According to r²SCAN, Ti4O3N2 (C2/m) (remark: the magnetic order is undecided) has a maximum on-site magnetic moment of 0.71 μB, a net magnetization of 0.00 T, an absolute spin polarisation at the Fermi level of 0.00 % and an energy of the lowest non-ferromagnetic order relative to the ferromagnetic state of -1 meV per magnetic atom. At the r2SCAN with HSE06 band edges level, the N_Se defect in 4M-yttrium selenide fluoride (atomic position 2e: 0.59, 0.25, 0.77) shows a zero-phonon line for electron capture in charge state 0 of 2.16 eV, an E_rel (e⁻ capture at q = 0) of 0.68 eV, an average vibrational quantum for electron capture by a centre of charge 0 of 25 meV, a lower limit of the Huang-Rhys parameter for electron capture at q = 0 of 27.6, a classical barrier for nonradiative electron capture in the 0 charge state of 0.80 eV and a peak emission energy Eem for electron capture at charge 0 (if radiative) of 1.48 eV. According to r2SCAN, with independent particles, FeB4 (Pnnm) has an Im(ñ) of the film at 365 nm of 1.77 and a film n at 365 nm of 3.30. According to r²SCAN, BeCaTe2 (I-42d) has a ΔEf of -1.00 eV/atom. At the r²SCAN level, Sc2GeC (P63/mmc) shows a ΔEf of -0.75 eV/atom. According to r²SCAN, Ag3SbS4 (I-42m) has a magnetization M of 0.00 Bohr magnetons per atom. According to r²SCAN, FeNiPd6 (P4/mmm) has an occupation n_3d per Fe atom of 6.3, an EF-referenced center of mass of the occupied Fe 3d partial DOS of -4.09 eV, an occupation n_3d per Ni atom of 8.6, an EF-referenced center of mass of the occupied Ni 3d partial DOS of -2.36 eV, an occupation n_4d per Pd atom of 9.3 and an EF-referenced center of mass of the occupied Pd 4d partial DOS of -2.90 eV. At the r2SCAN+SOC level, holes in In2TeSe4 (I4/m) shows a thermopower at 600 K for a doping level of 1e+18 cm⁻³ of 797 μV K⁻¹, a thermopower at 600 K for a doping level of 1e+19 cm⁻³ of 599 μV K⁻¹, a thermopower at 600 K for a doping level of 1e+20 cm⁻³ of 400 μV K⁻¹ and a thermopower at 600 K for a doping level of 1e+21 cm⁻³ of 202 μV K⁻¹.